DFT results

At the DFT (r2SCAN) level, Sr2Pt4GaSi3 (#115) shows an electrons per atom (filled shells, Pt 5d) of 9.1, a band centre from the Fermi level (filled shells, Pt 5d) of -3.98 eV, an electrons per atom (filled shells, Ga 4s) of 1.3, a band centre from the Fermi level (filled shells, Ga 4s) of -6.72 eV, an electrons per atom (filled shells, Ga 4p) of 2.3 and a band centre from the Fermi level (filled shells, Ga 4p) of -3.55 eV.

At the DFT (r2SCAN) level, Fe13Ge3 (#221) shows an electrons per atom (filled shells, Fe 3d) of 6.8, a band centre from the Fermi level (filled shells, Fe 3d) of -2.66 eV, an electrons per atom (filled shells, Ge 4s) of 1.5, a band centre from the Fermi level (filled shells, Ge 4s) of -10.07 eV, an electrons per atom (filled shells, Ge 4p) of 3.4 and a band centre from the Fermi level (filled shells, Ge 4p) of -4.62 eV.

According to DFT (r2SCAN), Ba2BiTeO6 (#225) has an electrons per atom (filled shells, Te 5s) of 1.2, a band centre from the Fermi level (filled shells, Te 5s) of -9.76 eV, an electrons per atom (filled shells, Te 5p) of 1.5, a band centre from the Fermi level (filled shells, Te 5p) of -7.29 eV, an electrons per atom (filled shells, O 2p) of 5.0 and a band centre from the Fermi level (filled shells, O 2p) of -4.50 eV.

At the r²SCAN+rVV10 level, Ba2BiUSe6 (#14) shows an electrons per atom (filled shells, Ba 5p) of 6.0, a band centre from the valence band top (filled shells, Ba 5p) of -12.46 eV, an electrons per atom (filled shells, Bi 6s) of 1.9, a band centre from the valence band top (filled shells, Bi 6s) of -10.36 eV, an electrons per atom (filled shells, Bi 6p) of 2.3 and an electrons per atom (filled shells, U 6d) of 2.7.

At the r²SCAN+rVV10 level, BaBiBSe4 (#12) shows an electrons per atom (filled shells, Se 4p) of 4.6 and a band centre from the valence band top (filled shells, Se 4p) of -2.12 eV.

According to DFT (r2SCAN), CaPdPtGa2 (P4/nmm) has an electrons per atom (filled shells, Pd 4d) of 9.3, a band centre from the Fermi level (filled shells, Pd 4d) of -3.56 eV, an electrons per atom (filled shells, Pt 5d) of 9.1, a band centre from the Fermi level (filled shells, Pt 5d) of -3.76 eV, an electrons per atom (filled shells, Ga 4s) of 1.3 and a band centre from the Fermi level (filled shells, Ga 4s) of -6.76 eV.

At the r²SCAN+U+rVV10 level, KCoScBr6 (#5) shows an electrons per atom (filled shells, K 3p) of 6.0, a band centre from the valence band top (filled shells, K 3p) of -11.95 eV, an electrons per atom (filled shells, Co 3d) of 7.3, a band centre from the valence band top (filled shells, Co 3d) of -3.16 eV, an electrons per atom (filled shells, Sc 3d) of 1.5 and an electrons per atom (filled shells, Br 4p) of 5.5.

At the DFT (r2SCAN) level, Sc12Cu6Ga (#204) shows an electrons per atom (filled shells, Sc 3d) of 1.9, a band centre from the Fermi level (filled shells, Sc 3d) of -1.52 eV, an electrons per atom (filled shells, Cu 3d) of 9.7, a band centre from the Fermi level (filled shells, Cu 3d) of -3.84 eV, an electrons per atom (filled shells, Ga 4s) of 1.3 and a band centre from the Fermi level (filled shells, Ga 4s) of -6.56 eV.